compound	space group	functional	remark	result
In<sub>2</sub>AlGaSe<sub>6</sub>	P1, No. 1	HSE06	-	conventional cell volume (10 atoms) 280.0 Å³
Ga<sub>4</sub>As<sub>3</sub>N	P-43m, No. 215	r2SCAN	-	cell volume 155.2 Å³; number of atoms in the cell 8
Sr<sub>2</sub>RhPtSn<sub>4</sub>	Amm2, No. 38	r2SCAN	-	volume of the conventional unit cell 397.6 Å³; number of formula units Z 2; volume per atom 24.85 Å³
TiNbMoAl	P4mm	PBEsol	-	conventional cell volume (4 atoms) 64.17 Å³; volume per atom 16.04 Å³
Al5PAs3Sb	R3m	PET-MAD-S 1.6 (machine-learned potential)	-	unit-cell volume (hexagonal axes) 709.5 Å³; number of atoms in the cell 30
In<sub>4</sub>BAs<sub>2</sub>Sb<sub>3</sub>	Cm, No. 8	PBE+D3(BJ)	-	cell volume 575.4 Å³; number of formula units Z 2
In<sub>2</sub>S (indium(I) sulfide)	P6<sub>3</sub>/mmc, No. 194	r2SCAN+rVV10	-	conventional cell volume (Z = 2) 148.1 Å³; volume per atom 24.69 Å³
Sr<sub>3</sub>Ni<sub>2</sub>Zn<sub>2</sub>As<sub>4</sub>	P-3m1, No. 164	r2SCAN	-	cell volume 240.1 Å³; number of atoms in the cell 11
Pd2AuCu	P4/mmm	PET-OMat-S (machine-learned potential)	-	volume of the unit cell 60.64 Å³; number of atoms in the cell 4
gray As	R-3m	r2SCAN+D3(BJ)	-	unit cell volume (hexagonal axes, 6 atoms) 129.8 Å³
In<sub>3</sub>P<sub>2</sub>Sb	C222, No. 21	PET-OMAD-S (machine-learned potential)	-	unit-cell volume (24 atoms) 676.2 Å³
PdBi2	P31m	PBEsol	-	conventional cell volume 225.5 Å³; number of formula units Z 3
WB<sub>2</sub> (tungsten diboride)	Pmmn, No. 59	r2SCAN	-	unit cell volume 57.26 Å³; number of formula units Z 2
RuNi<sub>2</sub>Zn<sub>3</sub>	P4/mmm, No. 123	HSE06	-	volume of the conventional unit cell 74.10 Å³; number of formula units Z 1
AlPO<sub>4</sub> (aluminum phosphate)	Imma, No. 74	r2SCAN	-	volume of the unit cell (Z = 4) 216.2 Å³; volume per atom 9.010 Å³
Cs3Mg2ZnBi3	Cmme	r2SCAN+rVV10	-	volume of the conventional unit cell (Z = 4) 1314 Å³
HgPbSe<sub>2</sub>	P-4m2, No. 115	PET-OMat-S (machine-learned potential)	-	volume of the conventional unit cell 142.8 Å³; number of atoms in the cell 4; volume per atom 35.70 Å³
Li4Cr3VO8	P2/m	r2SCAN+U	-	cell volume (Z = 1) 140.8 Å³; volume per atom 8.800 Å³
CePt	Cmcm, No. 63	revPBE	-	unit cell volume 193.3 Å³; number of atoms in the cell 8
luzonite-type InGa<sub>3</sub>N<sub>4</sub>	-	r2SCAN	-	cell volume 98.80 Å³; number of formula units Z 1
Ga<sub>7</sub>PAs<sub>6</sub>	R3m, No. 160	r2SCAN	-	cell volume (hexagonal axes, 42 atoms) 939.8 Å³; volume per atom 22.38 Å³
ZrNi<sub>2</sub>Al<sub>5</sub>	I4/mmm, No. 139	PBEsol	-	unit-cell volume 229.9 Å³; number of formula units Z 2
MgZn<sub>5</sub>Te<sub>6</sub>	P3m1, No. 156	r2SCAN	-	cell volume V (12 atoms) 353.1 Å³
Cs3Li2InSn3	Pnma	r2SCAN	-	unit cell volume (Z = 4) 1594 Å³
InGa<sub>3</sub>NSb<sub>3</sub>	R3m, No. 160	PBE	-	unit cell volume (hexagonal axes) 617.3 Å³; number of atoms in the cell 24
In<sub>8</sub>Ge<sub>2</sub>Sb<sub>4</sub>SeS	Amm2, No. 38	r2SCAN+D3(BJ)-ATM	-	unit cell volume 1011 Å³; number of formula units Z 2
Ag2RuSbO6	Pm	r2SCAN	-	conventional cell volume 530.0 Å³; number of atoms in the cell 40
Ca6Cd2N	Fm-3m	MACE-MPA-0 (machine-learned potential)	-	conventional cell volume (Z = 4) 1040 Å³; volume per atom 28.88 Å³
HfZr<sub>2</sub>B<sub>2</sub>	C2/m, No. 12	r2SCAN	-	unit-cell volume (Z = 2) 169.4 Å³; volume per atom 16.94 Å³
LiMg<sub>6</sub>CrO<sub>8</sub>	P4/mmm, No. 123	PBE	-	conventional cell volume 150.7 Å³; number of atoms in the cell 16
Rb<sub>3</sub>MnRh<sub>2</sub>Sn<sub>4</sub>O<sub>14</sub>	P-1, No. 2	r2SCAN	-	conventional cell volume (Z = 1) 399.6 Å³
Na2SnBr3I3	Fmm2	LDA	doubtful: it relaxed to a cell whose proportions differ from the given one's by over 8%	unit cell volume (Z = 4) 1322 Å³